orthorhombic Zr6AgIn5 (Cmmm) | r²SCAN | Ag-site Vzz -4.95 ×10²¹ V/m² | Ag-site field-gradient asymmetry parameter 0.15
trigonal SrPbMnCl6 (P-31c) | r²SCAN+U+rVV10 | Sr-site Vzz 2.91 ×10²¹ V/m² | Sr-site field-gradient asymmetry parameter 0.00 | Sr quadrupolar coupling constant CQ (absolute value) 21.4 MHz | highest Sr NQR frequency 3.57 MHz | Pb-site Vzz 2.91 ×10²¹ V/m² | Pb-site field-gradient asymmetry parameter 0.00
triclinic Co2Ni13 (P-1) | r²SCAN | Co-site Vzz -1.45 ×10²¹ V/m² | Co-site field-gradient asymmetry parameter 0.62 | Co quadrupolar coupling constant CQ (absolute value) 14.7 MHz | highest Co NQR frequency 3.02 MHz
orthorhombic SrZn2Bi2 (Fmmm) | r²SCAN+rVV10 | Sr-site Vzz -0.55 ×10²¹ V/m² | Sr-site field-gradient asymmetry parameter 0.65 | Sr quadrupolar coupling constant CQ (absolute value) 4.05 MHz | highest Sr NQR frequency 0.651 MHz | Zn-site Vzz -5.72 ×10²¹ V/m² | Zn-site field-gradient asymmetry parameter 0.00
orthorhombic V6MoRu5 (Cmmm) | r²SCAN | Mo-site Vzz -1.33 ×10²¹ V/m² | Mo-site field-gradient asymmetry parameter 0.18 | Mo quadrupolar coupling constant CQ (absolute value) 0.707 MHz | highest Mo NQR frequency 0.211 MHz
NH6AsO4 (I-42d) | r²SCAN | N-site Vzz 0.027 ×10²¹ V/m² | N-site field-gradient asymmetry parameter 0.00 | N quadrupolar coupling constant CQ (absolute value) 0.013 MHz | highest N NQR frequency 0.010 MHz | As-site Vzz 0.99 ×10²¹ V/m² | As-site field-gradient asymmetry parameter 0.00
tetragonal MoRhPt2 (I-4m2) | r²SCAN | Mo-site Vzz 2.62 ×10²¹ V/m² | Mo-site field-gradient asymmetry parameter 0.00 | Mo quadrupolar coupling constant CQ (absolute value) 1.39 MHz | highest Mo NQR frequency 0.418 MHz | Rh-site Vzz -0.90 ×10²¹ V/m² | Rh-site field-gradient asymmetry parameter 0.00
LaMgNiSi2 (I-4m2) | r²SCAN | Si-site Vzz -2.32 ×10²¹ V/m² | Si-site field-gradient asymmetry parameter 1
monoclinic BiTeO4F (C2/m) | r²SCAN | Bi-site Vzz -9.00 ×10²¹ V/m² | Bi-site field-gradient asymmetry parameter 0.57 | Bi quadrupolar coupling constant CQ (absolute value) 91.8 MHz | highest Bi NQR frequency 14.9 MHz | Te-site Vzz 5.42 ×10²¹ V/m² | Te-site field-gradient asymmetry parameter 0.80
hexagonal NaC3O3N3H3Cl (P63/mmc) | r²SCAN | O-site Vzz -14.3 ×10²¹ V/m² | O-site field-gradient asymmetry parameter 0.54 | O quadrupolar coupling constant CQ (absolute value) 8.86 MHz | highest O NQR frequency 2.53 MHz | N-site Vzz -6.59 ×10²¹ V/m² | N-site field-gradient asymmetry parameter 0.53
orthorhombic Ca3CuGe2 (Pnma) | r²SCAN | Cu-site Vzz 7.66 ×10²¹ V/m² | Cu-site field-gradient asymmetry parameter 0.04 | Cu quadrupolar coupling constant CQ (absolute value) 40.7 MHz | highest Cu NQR frequency 20.4 MHz
tetragonal RbAg2PSe4 (I-42m) | r²SCAN+rVV10 | Rb-site Vzz 0.45 ×10²¹ V/m² | Rb-site field-gradient asymmetry parameter 0.00 | Rb quadrupolar coupling constant CQ (absolute value) 1.47 MHz | highest Rb NQR frequency 0.733 MHz | Ag-site Vzz 7.77 ×10²¹ V/m² | Ag-site field-gradient asymmetry parameter 0.00